Compound; Symmetry; Case; Method; Remark; Result
PbUO₂(SeO₃)₂; Pmc2₁; carbon substitutional on oxygen (C(O)), growth environment most conducive to this defect, lattice site 4c (0.35, 0.35, 0.61); r2SCAN with HSE06 band edges; further charges may be stable; "formation energy at the VBM for charge state +2 2.08 eV; formation energy at the VBM for charge state +1 3.30 eV; formation energy at the VBM for charge state 0 4.71 eV; formation energy at the VBM for charge state -2 12.43 eV"
LiNbO3-type zinc metastannate; -; -; DFT-r2SCAN; -; "thermal pressure slope ∂P_th/∂T along a at 300 K 4.3 MPa/K; b-axis thermal pressure coefficient at 300 K 4.3 MPa/K; thermal pressure slope ∂P_th/∂T along c at 300 K 4.0 MPa/K"
NiSiGe; P4/nmm; 1 + 1 superlattice; DFT-HSE06; -; average DOS within approximately ±0.4 eV of the Fermi level 0.254 states/eV per atom
Ca₂Rh₄AlSi₃; C222; indium substitutional on silicon (In(Si)) (4-fold site), substituted fraction x = 1/9; MS-PBEl; doubtful: it includes the strain energy of another functional's geometry; ΔE_sub 0.6 eV
RbZn₂(BO₃)Cl₂; R32; lithium substitutional on zinc (Li(Zn)); r2SCAN with HSE06 band edges; further charges may be stable; "ZPL of the conduction-band-to-defect transition (initial charge state 0) 3.86 eV; Franck-Condon shift d_FC for capture of an electron by a center of charge 0 1.78 eV; ⟨ħω⟩ (e⁻ capture, initial q = 0) 54 meV; classical electron capture barrier ΔE_b (initial charge 0) 0.61 eV; luminescence peak if a centre of charge 0 captures an electron radiatively 2.08 eV; PL FWHM (300 K, electron capture, initial charge 0) 0.83 eV"
LaMgCoAl2; P4/mmm; -; DFT-r2SCAN; -; "interband contribution to ε_2 at 0.5 eV 26; interband contribution to ε_2 at 0.75 eV 24; interband contribution to ε_2 at 1 eV 23; interband contribution to ε_2 at 1.25 eV 21; interband contribution to ε_2 at 1.5 eV 19; interband contribution to ε_2 at 2 eV 20"
amorphous Si89Sc11 oxynitride with 22% N; -; -; a learned potential; -; "specific mass 2.559 g/cm3; number density 74.148 atoms/nm³; ⟨CN_cation⟩ 4.127"
WMoSe4; Cmm2; Se vacancy, site 4e at 0 0.12 0.33, in the growth that favours it most; r2SCAN+rVV10 with HSE06 band edges; -; formation energy ΔE_f with the Fermi level at the center of the bandgap 1.97 eV